## TiNbV2N4 (P3m1)
PBEsol+DMFT results
Sommerfeld parameter γ: 11.968 mJ/(mol K²)

## TaCoIr (Pmmm, no. 47)
PBEsol+DMFT results
Sommerfeld parameter γ: 4.611 mJ/(mol K²)

## IrRhZnAl (F-43m)
PBEsol+DMFT results
Sommerfeld parameter γ: 2.464 mJ/(mol K²)

## Zr5Co (P4/mmm, no. 123), +4.5% shear, axes [100] and [001]
PBEsol+DMFT results
Sommerfeld parameter γ: 18.504 mJ/(mol K²)